Computed values

Q: What does r²SCAN give for a neutral Rb vacancy (VRb) in RbZn4As3 in P4/mmm, tetragonal (32-atom cell)?
A: The maximum atomic displacement in the host lattice is 0.081 angstrom.

Task: estimate the r²SCAN result for a neutral Se vacancy (site 2 of 3) in CsAgPSe3 in P21/c (24-atom cell).
Answer: maximum atomic displacement in the host lattice 0.681 angstrom